* FeTa2S6 in #8: r²SCAN+rVV10 calculated band-gap energy 1.34 eV